ThTc₂ (space group P6₃/mmc) by r2SCAN meta-GGA -> states at the Fermi level per eV per atom of its element (Th 6d) 0.28, states at the Fermi level per eV per atom of its element (Th 5f) 0.19, states at the Fermi level per eV per atom of its element (Tc 4d) 0.75
CePrN2 (space group R-3m) by r2SCAN meta-GGA -> states at the Fermi level per eV per atom of its element (Ce 5d) 0.16, states at the Fermi level per eV per atom of its element (Ce 4f) 1.46, states at the Fermi level per eV per atom of its element (Pr 5d) 0.37, states at the Fermi level per eV per atom of its element (N 2p) 0.038
Eu₂AuGe₃ (space group Fmmm) by r2SCAN meta-GGA -> states at the Fermi level per eV per atom of its element (Eu 5d) 0.29, states at the Fermi level per eV per atom of its element (Eu 4f) 0.69, states at the Fermi level per eV per atom of its element (Au 5d) 0.046, states at the Fermi level per eV per atom of its element (Ge 4s) 0.010, states at the Fermi level per eV per atom of its element (Ge 4p) 0.15
V₁₄MoRh (space group P4/mmm) by r2SCAN meta-GGA -> states at the Fermi level per eV per atom of its element (V 3d) 1.22, states at the Fermi level per eV per atom of its element (Mo 4d) 0.48, states at the Fermi level per eV per atom of its element (Rh 4d) 0.31
HfNiB₃ (space group Cmcm) by r2SCAN meta-GGA -> states at the Fermi level per eV per atom of its element (Hf 5d) 0.36, states at the Fermi level per eV per atom of its element (Ni 3d) 0.54, states at the Fermi level per eV per atom of its element (B 2p) 0.13
Y3In4 (space group Immm) by r2SCAN meta-GGA -> states at the Fermi level per eV per atom of its element (Y 4d) 0.78, states at the Fermi level per eV per atom of its element (In 5s) 0.020, states at the Fermi level per eV per atom of its element (In 5p) 0.23
Sc₂NbRu₃ (space group Cmmm) by r2SCAN meta-GGA -> states at the Fermi level per eV per atom of its element (Sc 3d) 0.17, states at the Fermi level per eV per atom of its element (Nb 4d) 0.22, states at the Fermi level per eV per atom of its element (Ru 4d) 0.19
Ba3Pd3In8 (space group Immm) by r2SCAN meta-GGA -> states at the Fermi level per eV per atom of its element (Ba 5d) 0.28, states at the Fermi level per eV per atom of its element (Pd 4d) 0.11, states at the Fermi level per eV per atom of its element (In 5s) 0.024, states at the Fermi level per eV per atom of its element (In 5p) 0.29
Nb₂S₃ (space group C2/m) by r2SCAN meta-GGA -> states at the Fermi level per eV per atom of its element (Nb 4d) 0.69, states at the Fermi level per eV per atom of its element (S 3p) 0.12
TaNbCu₂Al₂ (space group Amm2) by r2SCAN meta-GGA -> states at the Fermi level per eV per atom of its element (Ta 5d) 0.57, states at the Fermi level per eV per atom of its element (Nb 4d) 1.26, states at the Fermi level per eV per atom of its element (Cu 3d) 0.15, states at the Fermi level per eV per atom of its element (Al 3p) 0.15
ScCrCo₂Sb₂ (space group Pmn2₁) by r2SCAN meta-GGA -> states at the Fermi level per eV per atom of its element (Sc 3d) 0.30, states at the Fermi level per eV per atom of its element (Cr 3d) 0.85, states at the Fermi level per eV per atom of its element (Co 3d) 0.58, states at the Fermi level per eV per atom of its element (Sb 5s) 0.020, states at the Fermi level per eV per atom of its element (Sb 5p) 0.19
MgRhGa₂ (space group P2₁/c) by r2SCAN meta-GGA -> states at the Fermi level per eV per atom of its element (Rh 4d) 0.29, states at the Fermi level per eV per atom of its element (Ga 4s) 0.033, states at the Fermi level per eV per atom of its element (Ga 4p) 0.23
Mg₂Ir₂Ge₃ (space group C2/m) by r2SCAN meta-GGA -> states at the Fermi level per eV per atom of its element (Ir 5d) 0.26, states at the Fermi level per eV per atom of its element (Ge 4s) 0.040, states at the Fermi level per eV per atom of its element (Ge 4p) 0.23
BaAg₂AuIn (space group Imm2) by r2SCAN meta-GGA -> states at the Fermi level per eV per atom of its element (Ba 5d) 0.41, states at the Fermi level per eV per atom of its element (Ag 4d) 0.040, states at the Fermi level per eV per atom of its element (Au 5d) 0.066, states at the Fermi level per eV per atom of its element (In 5s) 0.076, states at the Fermi level per eV per atom of its element (In 5p) 0.71
Au₈In₂Al (space group C2/m) by r2SCAN meta-GGA -> states at the Fermi level per eV per atom of its element (Au 5d) 0.081, states at the Fermi level per eV per atom of its element (In 5s) 0.13, states at the Fermi level per eV per atom of its element (In 5p) 0.40, states at the Fermi level per eV per atom of its element (Al 3p) 0.38
MgNbNiIr (space group F-43m) by r2SCAN meta-GGA -> states at the Fermi level per eV per atom of its element (Nb 4d) 0.086, states at the Fermi level per eV per atom of its element (Ni 3d) 0.13, states at the Fermi level per eV per atom of its element (Ir 5d) 0.052